DFT results

| Compound | Space group | Case | Theory | Net magnetic moment [μB/atom] |
|---|---|---|---|---|
| Ir$_2$Y$_2$Si | C2/c, no. 15 | - | DFT-r2SCAN | 0.0 |
| SnRhY$_4$ | C2/c, no. 15 | - | DFT-r2SCAN | 0.0 |
| In$_{24}$CuAs$_7$Te$_{24}$ | P1, no. 1 | - | r2SCAN+rVV10 | 0.0 |
| Ba$_3$GeO$_4$ | R3m, no. 160 | - | DFT-r2SCAN | 0.0 |
| IrW$_2$B$_2$ | Pnnm, no. 58 | - | DFT-r2SCAN | 0.0 |
| magnesium metasilicate | P2$_1$, no. 4 | - | SCAN | 0.0 |
| iron orthovanadate | P$\bar{4}$3m, no. 215 | - | DFT-r2SCAN | 0.0 |
| NiRu$_2$W | I4/mmm, no. 139 | in the WCo$_2$Ni lattice | DFT-PBEsol | 0.0 |